orthorhombic Ba2CaCrN4 (Pmmn, orthorhombic)
functional: DFT-r2SCAN
remark: elastically unstable
mass density: 4.89 g/cm3

orthorhombic AlAs2Fr2Li (Ibam, orthorhombic)
functional: r²SCAN+rVV10
magnitude of C_Q(As): 44.1 MHz
position of the highest-frequency peak in the arsenic NQR spectrum: 22.2 MHz

trigonal LaMn2O6 (P-31m, trigonal)
functional: DFT-r2SCAN
transverse acoustic velocity v_T in polycrystalline form: 3.067 km/s
Debye characteristic temperature from elastic data: 447.6 K

tetragonal Cu4MnTe4 (I-42m, tetragonal)
functional: DFT-r2SCAN
mass density: 6.465 g/cm3
average nearest-neighbor distance ⟨d_NN⟩: 2.573 Å
length of lattice vector a: 5.923 Å
lattice parameter c: 12.00 Å
average distance between Te and its 5 nearest neighbours: 2.606 Å

CoC4O4·4H2O (C2/c)
functional: r²SCAN+U+rVV10 and HSE06
frequency of the strongest IR mode: 3478 cm-1
integrated molar absorption coefficient of the strongest IR band: 3521 km/mol
total IR intensity: 20824 km/mol
highest polar LO phonon frequency: 3695 cm-1

hexagonal copper(II) sulphide
functional: PBE0
calculated bandgap: 0.00 eV

tetragonal Pb2SSe3Sn2 (P4mm, tetragonal)
functional: BEEF-vdW
mean atomic volume: 29.5 Å³/atom

AgInTiS3 (Cmcm)
functional: DFT-r2SCAN
EFG V_zz (Ag): -7.95 ×10²¹ V/m²
Ag-site field-gradient asymmetry parameter: 0.89
EFG V_zz (In): -14.3 ×10²¹ V/m²
In-site field-gradient asymmetry parameter: 0.64
magnitude of C_Q(In): 266 MHz
position of the highest-frequency peak in the indium NQR spectrum: 42.9 MHz

orthorhombic CoB(110) on trigonal PtSe2(0001)
functional: r²SCAN+rVV10
interfacial work of separation: 1.12 J/m^2
shortest distance across the interface: 2.10 Å
contact potential difference Φ(CoB) − Φ(PtSe2): 0.316 eV

orthorhombic Mn3PdPt4 (Cmmm, orthorhombic)
functional: DFT-r2SCAN
3d-projected local density of states at the Fermi level per eV per manganese atom: 0.18
4d-projected local density of states at the Fermi level per eV per palladium atom: 0.60
5d-projected local density of states at the Fermi level per eV per platinum atom: 0.47

tetragonal CuNTi2V (P4/mmm, tetragonal)
functional: DFT-r2SCAN
L* value: 79
CIELAB a*: -2
CIE 1976 b* coordinate: 4
C* value in CIELAB color space: 5

tetragonal GaTa4Zn (P4/mcc, tetragonal)
functional: DFT-r2SCAN
remark: metallic, and in good metals electrons carry most of the heat
bulk-to-shear modulus ratio: 1.58
P-wave velocity V_P: 5.10 km/s
transverse sound velocity: 2.99 km/s
average sound velocity: 3.31 km/s
T_Debye: 386 K
amorphous limit of the lattice thermal conductivity: 0.95 W m⁻¹ K⁻¹

rhombohedral AcB2O6Sc (R-3, rhombohedral)
functional: DFT-r2SCAN
effective mass of conduction electrons within the a–b plane: 2.7 m_0
effective mass of electrons along the crystallographic c axis: 3.4 m_0

orthorhombic AgCaO2 (Pmma, orthorhombic)
functional: DFT-r2SCAN
absorption cross section per unit volume of a small sphere in water from 400 to 700 nm: 41 μm²/μm³
absorption cross section per unit volume of a small sphere in water from 700 to 1350 nm: 3.6 μm²/μm³

GaAl4P2As3 (I-4m2)
functional: PET-OMat-S (machine-learned potential)
mean atomic volume: 22.4 Å³/atom

4H-barium manganese trioxide (P63/mmc, hexagonal)
functional: r²SCAN+U
elastic constant C11: 243 GPa
elastic constant C12: 80.3 GPa
elastic constant C13: 59.4 GPa
elastic constant C33: 309 GPa
elastic constant C44: 70.7 GPa

tetragonal AlV3 (P4/mmm, tetragonal)
functional: DFT-r2SCAN
real dielectric function ε_1(633 nm): 3.6
imaginary part of the dielectric function at 633 nm: 26

monoclinic ordered In0.5Ga0.5S (C2/c, monoclinic)
functional: r²SCAN+rVV10 shifted to the HSE06 gap
long-wavelength index of refraction: 2.97
high-frequency dielectric constant: 8.84
index of refraction n for 589 nm light: 2.89
zero-frequency electronic birefringence Δn(0): 0.777
birefringence Δn at 589 nm: 0.033
photon energy at which the direct absorption coefficient reaches 1 μm⁻¹: 1.53 eV

trigonal Cr2ErO8Tl (P-3m1, trigonal)
functional: DFT-r2SCAN
6s-projected electron count per Tl site in the occupied bands: 1.9
centre of gravity of the occupied Tl 6s states with respect to the top of the valence band: -1.70 eV
6p-projected electron count per Tl site in the occupied bands: 0.4
centre of gravity of the occupied Tl 6p states with respect to the top of the valence band: -2.60 eV
5d-projected electron count per Er site in the occupied bands: 1.1
centre of gravity of the occupied Er 5d states with respect to the top of the valence band: -2.84 eV

Rh2Co8Ni (C2/m)
functional: DFT-HSE06
electronic density of states near the Fermi level (within about 0.4 eV): 0.384 states/eV per atom
spin polarisation of the electronic states near the Fermi level: -44.25 %
highest spin magnetic moment among all atomic sites: 2.174 μB

hexagonal Ge5Yb3 (P-62m, hexagonal)
functional: DFT-r2SCAN
ω_p: 2.68 eV
rms band velocity at the Fermi level: 3.08 ×10⁵ m/s
bulk resistivity × electron mean free path: 23.1 ×10⁻¹⁶ Ω m²
lowest Drude plasma frequency: 2.61 eV
largest principal value of ω_p: 2.71 eV
ρλ product along the best axis: 20.2 ×10⁻¹⁶ Ω m²

orthorhombic CMo2NRu2 (Imm2, orthorhombic)
functional: PET-OMAD-S (machine-learned potential)
formation energy: 0.07 eV per atom

tetragonal NbSnZr (I4/mmm, tetragonal)
functional: DFT-r2SCAN
shear modulus G: 47 GPa
modulus of elasticity: 125 GPa

SrPdTe (I41md)
functional: r²SCAN with spin–orbit coupling
spin-orbit-induced spin splitting in the valence band: 46 meV
conduction-band spin splitting Δ_c: 21 meV
conduction-band spin-splitting constant α: 0.39 eV Å

rhombohedral BiGaO3 (R-3, rhombohedral)
functional: r²SCAN+rVV10
6s-projected electron count per Bi site in the occupied bands: 1.6
centre of gravity of the occupied Bi 6s states with respect to the top of the valence band: -8.21 eV
6p-projected electron count per Bi site in the occupied bands: 1.5
centre of gravity of the occupied Bi 6p states with respect to the top of the valence band: -2.97 eV
4s-projected electron count per Ga site in the occupied bands: 0.5
centre of gravity of the occupied Ga 4s states with respect to the top of the valence band: -5.47 eV

C12H10CuN12 (P-1)
functional: DFT-HSE06
calculated bandgap: 3.76 eV

cubic Au3CaGa (Pa-3, cubic), isolated Mn impurity
functional: DFT-r2SCAN
remark: it replaces Ca; with a chemical potential of -2.49 eV for the replaced atom
dissolution energy from the elemental solute: -0.34 eV

Ta3Y/a-HfO2 stack
functional: DFT-r2SCAN
remark: a learned potential made the glass; this method failed a lab check: effective work function on HfO₂
eWF: 3.37 eV

CuPd2S4 (Cmmm)
functional: DFT-r2SCAN
3d-projected local density of states at the Fermi level per eV per copper atom: 0.15
4d-projected local density of states at the Fermi level per eV per palladium atom: 0.15
3p-projected local density of states at the Fermi level per eV per sulfur atom: 0.17

monoclinic CrNbTe5(010) surface (P21/m, monoclinic), film 9.6 angstroms in thickness
functional: DFT-PBEsol
surface formation energy: 0.75 J/m^2

tetragonal BaNb4O6 (P4/mmm, tetragonal)
functional: DFT-r2SCAN
bulk modulus K: 203 GPa

β-Ir2NdSi2
functional: DFT-r2SCAN
elastic constant C11: 270 GPa
elastic constant C12: 153 GPa
elastic constant C13: 135 GPa
elastic constant C33: 286 GPa
elastic constant C44: 82.4 GPa
elastic constant C66: 69.4 GPa